DFT results

K2BP2O8 (I-42d) | r2SCAN | unit cell volume 763.4 Å³ | number of atoms in the cell 52